Computed values

[DFT-r2SCAN] Sc3RuC4 [Immm, #71]: volume of the conventional unit cell (16 atoms) = 184.0 Å³
[r2SCAN+D3(BJ)+SOC] WPt3 [P63/mmc]: volume of the conventional unit cell = 120.5 Å³, number of atoms in the cell = 8
[DFT-r2SCAN] elpasolite Cs2KInF6 [Fm-3m, #225]: cell volume V (Z = 4) = 794.4 Å³
[DFT (LDA)] W2MoSi6 [C222, #21]: volume of the unit cell (18 atoms) = 235.0 Å³, volume per atom = 13.06 Å³
[DFT-r2SCAN] CoIr [P-6m2]: volume of the unit cell (Z = 1) = 25.76 Å³, volume per atom = 12.88 Å³
[r2SCAN+rVV10] Cu15Te8 [P3m1, #156]: conventional cell volume (Z = 1) = 428.3 Å³
[optB88-vdW] Pt4Si3Ge [Pm, #6]: cell volume = 128.5 Å³, number of formula units Z = 1
[DFT-HSE06] CdGa2SnO6 [C2/c, #15]: cell volume V = 551.8 Å³, number of atoms in the cell = 40
[r2SCANh] Sr3Bi2Al2O3 [P63, #173]: unit-cell volume = 500.0 Å³, number of formula units Z = 2
[DFT-PBEsol] Cd3MgS2Te2 [Pm, #6]: cell volume V = 231.0 Å³, number of formula units Z = 1, volume per atom = 28.87 Å³
[BLYP] hexagonal erbium disilicide: unit-cell volume (3 atoms) = 59.61 Å³
[DFT-r2SCAN] MgFeCu2 [Cm, #8]: conventional cell volume (Z = 40) = 2189 Å³, volume per atom = 13.68 Å³
[DFT-HSE06] TaVPt2Al2 [P-4m2]: volume of the conventional unit cell = 104.4 Å³, number of atoms in the cell = 6
[DFT-PBEsol] TiCd [P4/nmm, #129]: cell volume (4 atoms) = 72.74 Å³, volume per atom = 18.19 Å³
[MS2] barium boride [Pm-3m, #221]: unit cell volume = 76.51 Å³, number of formula units Z = 1
[DFT-r2SCAN] YbPdCu4 [F-43m]: conventional cell volume = 341.4 Å³, number of formula units Z = 4